Task: estimate the DFT-r2SCAN result for the Fe-Zn compound Fe$_{4}$Zn$_{5}$ (I4/mmm, No. 139).
Answer: unit cell volume (Z = 2) 230.8 Å³

Q: What does DFT-r2SCAN give for barium molybdenum arsenide (Ba$_{3}$Mo$_{2}$As$_{4}$) (P$\bar{4}$3m, No. 215)?
A: The unit cell volume is 557.1 Å³, the number of formula units Z is 2 and the volume per atom is 30.95 Å³.

Task: estimate the DFT-r2SCAN result for the Ba-Sr-Pd-Au compound BaSr$_{3}$Pd$_{2}$Au (R3m, No. 160).
Answer: unit cell volume (hexagonal axes) 654.9 Å³, number of atoms in the cell 21 and volume per atom 31.19 Å³

Q: What does MACE-MPA-0 (machine-learned potential) give for SnSiO4 (Pmmm)?
A: The unit cell volume (12 atoms) is 125.2 Å³.

Task: estimate the PET-OMAD-S (machine-learned potential) result for In$_{5}$P$_{3}$As$_{2}$ (Cm, No. 8).
Answer: unit cell volume 529.8 Å³, number of atoms in the cell 20 and volume per atom 26.49 Å³

Q: What does DFT-r2SCAN give for barium ruthenium oxide (Ba$_{2}$Ru$_{3}$O$_{10}$) (C2/m, No. 12)?
A: The unit cell volume is 778.8 Å³ and the number of atoms in the cell is 60.

Task: estimate the DFT-r2SCAN result for the Ta-Rh-Pd compound Ta$_{2}$RhPd$_{6}$ (C2/m, No. 12).
Answer: unit cell volume 273.2 Å³, number of formula units Z 2 and volume per atom 15.18 Å³

Task: estimate the DFT-PBEsol result for khatyrkite (Al$_{2}$Cu).
Answer: unit cell volume (Z = 4) 173.7 Å³

Task: estimate the DFT-r2SCAN result for Cs2MgF4 (I4/mmm).
Answer: unit cell volume (Z = 2) 257.5 Å³

Q: What does DFT-PBEsol give for calcium scandium copper silicide (CaScCu$_{2}$Si$_{2}$) (P$\bar{3}$m1, No. 164)?
A: The unit cell volume is 102.8 Å³ and the number of formula units Z is 1.

Task: estimate the DFT-r2SCAN result for Er2CuAl (P4/mmm).
Answer: unit cell volume 84.92 Å³, number of formula units Z 1 and volume per atom 21.23 Å³

Q: What does DFT-r2SCAN give for 1T-MnS2 (P-3m1)?
A: The unit cell volume is 58.44 Å³ and the number of formula units Z is 1.

Task: estimate the WC result for NaZnAsO$_{4}$ (I$\bar{4}$, No. 82).
Answer: unit cell volume 208.8 Å³, number of formula units Z 2 and volume per atom 14.91 Å³

Q: What does DFT-r2SCAN give for the Hf-Cr-Ga compound Hf$_{6}$CrGa$_{2}$ (P$\bar{6}$2m, No. 189)?
A: The unit cell volume (9 atoms) is 177.1 Å³ and the volume per atom is 19.68 Å³.

Q: What does DFT-PBEsol give for lithium niobium oxide (LiNbO$_{3}$) (Pna2$_{1}$, No. 33)?
A: The unit cell volume (20 atoms) is 210.2 Å³ and the volume per atom is 10.51 Å³.

Task: estimate the DFT-HSE06 result for TaMoSiC$_{3}$ (Cm, No. 8).
Answer: unit cell volume (Z = 2) 147.1 Å³

Task: estimate the DFT-r2SCAN result for Nb2Fe4ZnSn (R-3m).
Answer: unit cell volume (hexagonal axes) 344.9 Å³ and number of atoms in the cell 24

Q: What does DFT-PBEsol give for V$_{4}$CN$_{3}$ (Pmmm, No. 47)?
A: The unit cell volume is 68.17 Å³, the number of formula units Z is 1 and the volume per atom is 8.521 Å³.

Task: estimate the DFT-PBEsol result for K$_{3}$H$_{2}$F (Immm, No. 71).
Answer: unit cell volume 247.2 Å³, number of formula units Z 2 and volume per atom 20.60 Å³

Task: estimate the SevenNet-0 (machine-learned potential) result for Li$_{2}$TaSbO$_{6}$ (R$\bar{3}$, No. 148).
Answer: unit cell volume (hexagonal axes) 325.0 Å³, number of atoms in the cell 30 and volume per atom 10.83 Å³

Q: What does revTPSS give for the Hf-Os-Au-Hg compound Hf$_{3}$Os$_{2}$AuHg (Cmmm, No. 65)?
A: The unit cell volume is 501.5 Å³ and the number of atoms in the cell is 28.

Q: What does DFT-HSE06 give for Y$_{3}$ScGeBiSe$_{2}$ (Pm, No. 6)?
A: The unit cell volume is 202.6 Å³, the number of atoms in the cell is 8 and the volume per atom is 25.33 Å³.

Q: What does SevenNet-0 (machine-learned potential) give for TiIrCo (P63/mmc)?
A: The unit cell volume is 78.86 Å³, the number of formula units Z is 2 and the volume per atom is 13.14 Å³.

Q: What does DFT-PBE give for thallium tantalum sulfide (Tl$_{3}$TaS$_{4}$) (I$\bar{4}$3m, No. 217)?
A: The unit cell volume (Z = 2) is 482.4 Å³.